* antifluorite dicalcium germanide, H_i defect: HSE06 (remark: further charges may be stable) charge-state transition level (+/-) referenced to the VBM 0.90 eV, charge-state transition level (+/-) under the CBM 0.13 eV
* GeSiS4 (I-4), Dy-on-Ge substitution: r2SCAN with HSE06 band edges (remark: further charges may be stable; 4f levels left out) charge-state transition level (3+/-) referenced to the VBM 0.94 eV, charge-state transition level (3+/-) under the CBM 2.64 eV
* PbNaB5O9 (P2_1/c), Bi_Pb defect: DD-RSH-CAM charge-state transition level (+/0) referenced to the VBM 5.03 eV, charge-state transition level (+/0) under the CBM 2.81 eV, charge-state transition level (0/-) referenced to the VBM 5.98 eV, charge-state transition level (0/-) under the CBM 1.87 eV
* rock-salt CaS (Fm-3m), S vacancy: HSE06 (remark: further charges may be stable) charge-state transition level (2+/+) referenced to the VBM 1.62 eV, charge-state transition level (2+/+) under the CBM 1.79 eV, charge-state transition level (+/0) referenced to the VBM 2.76 eV, charge-state transition level (+/0) under the CBM 0.66 eV
* ZnInGaO4 (indium gallium zinc oxide) (R3m), Se_O defect, position 3a, x/a = 0, y/b = 0, z/c = 0.36: DD-RSH-CAM (remark: further charges may be stable) charge-state transition level (4+/2+) referenced to the VBM 1.96 eV, charge-state transition level (4+/2+) under the CBM 2.51 eV, charge-state transition level (2+/0) referenced to the VBM 2.12 eV, charge-state transition level (2+/0) under the CBM 2.35 eV
* GaAlF6 (R-3), interstitial Ga: HSE06 charge-state transition level (3+/+) referenced to the VBM 5.03 eV, charge-state transition level (3+/+) under the CBM 3.90 eV
* wurtz-kesterite SnZnLi2Se4, Cu_Zn defect: r2SCAN with HSE06 band edges charge-state transition level (+/0) referenced to the VBM 0.21 eV, charge-state transition level (+/0) under the CBM 2.37 eV, charge-state transition level (0/-) referenced to the VBM 1.14 eV, charge-state transition level (0/-) under the CBM 1.44 eV
* Ag3AsS4 (silver thioarsenate) (Pmn2_1), P_S defect, on the 4b lattice site at 0.23, 0.66, 0.58: r2SCAN with HSE06 band edges (remark: further charges may be stable) charge-state transition level (0/-) referenced to the VBM 0.98 eV, charge-state transition level (0/-) under the CBM 0.58 eV
* C13H11ClCuN3 (Cmc21), O on Cl's site: r2SCAN+rVV10 with HSE06 band edges (remark: further charges may be stable) charge-state transition level (0/-) referenced to the VBM 2.03 eV, charge-state transition level (0/-) under the CBM 0.45 eV
* monoclinic hafnium oxide, Sc_Hf–Sc_Hf: PBE0 (remark: the host may rearrange around Sc_Hf–Sc_Hf(+2); the host may rearrange around Sc_Hf–Sc_Hf(+1)) charge-state transition level (2+/+) referenced to the VBM 0.60 eV
* monoclinic gallium(III) selenide, Ga_i defect: DD-RSH-CAM (remark: further charges may be stable) charge-state transition level (3+/+) referenced to the VBM 1.29 eV, charge-state transition level (3+/+) under the CBM 1.23 eV, charge-state transition level (+/-) referenced to the VBM 2.35 eV, charge-state transition level (+/-) under the CBM 0.17 eV
* Cd4Te3Se (Pmm2), N_Te defect, Wyckoff site 2g, x = 0, y = 0.26, z = 0.76: HSE06 charge-state transition level (0/-) referenced to the VBM 0.04 eV, charge-state transition level (0/-) under the CBM 1.35 eV
* InAsSe3 (Cmc2_1), Sn_In defect: HSE06 charge-state transition level (+/-) referenced to the VBM 0.93 eV, charge-state transition level (+/-) under the CBM 0.29 eV
* scheelite-type BaMoO4 (I41/a), Pm on Ba's site: r2SCAN with HSE06 band edges (remark: further charges may be stable; 4f levels left out) charge-state transition level (+/0) referenced to the VBM 4.28 eV, charge-state transition level (+/0) under the CBM 1.30 eV
* MgGeTeO6 (P-31c), V_Te defect: HSE06 (remark: further charges may be stable) charge-state transition level (-/2-) referenced to the VBM 3.61 eV
* VMgAgO4 (Pnma), Li_Mg defect: r2SCAN with HSE06 band edges (remark: further charges may be stable) charge-state transition level (0/-) referenced to the VBM 0.76 eV, charge-state transition level (0/-) under the CBM 3.05 eV